{"compound": "ScCo3P2", "space_group": "P6/mmm", "method": "DFT-PBE", "magnetic moment per formula unit [μB]": 0.16}
{"compound": "Gd3InO6", "space_group": "R-3", "method": "DFT (r2SCAN)", "magnetic moment per formula unit [μB]": 0.00}
{"compound": "Tl4Ge2Te5", "space_group": "P-1", "method": "r²SCAN+rVV10", "magnetic moment per formula unit [μB]": 0.00}
{"compound": "K4Ba3Bi7O21", "space_group": "R3", "method": "r²SCAN+rVV10", "magnetic moment per formula unit [μB]": 0.00}
{"compound": "FeZnTe2", "space_group": "P-4m2", "method": "r²SCAN+rVV10", "magnetic moment per formula unit [μB]": 0.00}
{"compound": "MnFeAl2Rh4O12", "space_group": "P-6m2", "method": "r²SCAN+U", "magnetic moment per formula unit [μB]": 0.00}
{"compound": "V2TiMoO8", "space_group": "Immm", "method": "DFT-PBEsol", "remark": "another spin order may be lower", "magnetic moment per formula unit [μB]": 3.60}
{"compound": "GeTaSe2", "space_group": "P-6m2", "method": "r²SCAN+rVV10", "magnetic moment per formula unit [μB]": 0.00}
{"compound": "BiW7(P2O7)8", "space_group": "P-1", "method": "r²SCAN+U", "remark": "the magnetic order is undecided", "magnetic moment per formula unit [μB]": 9.00}
{"compound": "Cs2PoF6", "space_group": "C2/m", "method": "hybrid DFT (HSE06)", "magnetic moment per formula unit [μB]": 0.00}
{"compound": "V4CrRh", "space_group": "P-3m1", "method": "DFT (r2SCAN)", "magnetic moment per formula unit [μB]": 0.05}
{"compound": "InFeO3", "space_group": "P63/mmc", "method": "DFT (LDA)", "remark": "other calculations of this phase find no net moment", "magnetic moment per formula unit [μB]": 2.50}